EuHo2S4 (Pnma) | DFT-r2SCAN | effective mass of electrons along the crystallographic b axis: 0.37 m_e | me*[001]: 0.75 m_e | electron effective mass along [100]: 1.5 m_e
Ga3AlP4 (P-43m), O on P's site | r2SCAN with HSE06 band edges | emission bandwidth at 300 K for hole capture by a center of charge 0: 0.33 eV
Na6WP4 (sodium tungsten phosphide) (P6_3mc) | r2SCAN + spin-orbit coupling (remark: The undoped crystal's own electrons and holes change the coefficient by 10 μV/K or more up to 10¹⁸ per cm³ at 900 K, and the second set's often at heavier doping and lower temperature too. Those values hang on the gap, and on giving electrons and holes the same relaxation time. r2SCAN usually makes a gap too narrow. HSE06 gives these bands a gap of 1.80 eV) | intrinsic Seebeck coefficient at 900 K: -79 uV/K
ZnCl2 (zinc chloride) (Pna2_1) | r2SCAN+rVV10 | effective hole mass parallel to a: 2.0 m_e | effective mass of holes in the c direction: 2.9 m_e | mh* along b: 3.2 m_e
ZrMoWO8 (zirconium molybdenum tungsten oxide) (Cc) | B3PW91 | computed bandgap: 4.8 eV
Cd7S3SeTe3 (R3m) | DFT-PBEsol | cell volume per atom: 23 Å^3/atom
intermetallic Co4PdFe (Cm) | DFT-r2SCAN (remark: doubtful: it includes the strain energy of another functional's geometry) | E_f: 0.0 eV atom⁻¹
FeSO3 (R-3) | r2SCAN+U | average phonon frequency of the Fe atoms: 182 cm^-1 | average phonon frequency of the S atoms: 500 cm^-1 | average phonon frequency of the O atoms: 458 cm^-1
BaPdS2 (barium palladium sulfide) (Cmcm), Co replacing Pd | DFT-HSE06 | (0/+) charge transition level above the VBM: 0.29 eV | (0/+) charge transition level below the CBM: 0.91 eV
Li2CuW2O8 (lithium copper tungsten oxide) (P-1) | DFT-r2SCAN | modulus of elasticity in shear: 53.3 GPa | Young's modulus (Y): 134 GPa | Poisson's ratio: 0.25 | volumetric mass density: 6.85 g/cm3 | bulk modulus B: 72.2 GPa | universal anisotropic index: 1.8
crystalline hafnium carbide in contact with alumina, with 4.5 interfacial O atoms per nm² | DFT-r2SCAN (remark: a learned potential made the glass; this method failed its lab check) | EWF: 3.668 eV
Rb2S4Si (C2/m) | r2SCAN+rVV10 | average Bader volume per Rb atom: 28.1 Å^3 | average Bader volume per Si atom: 5.8 Å^3 | average Bader volume per S atom: 33.1 Å^3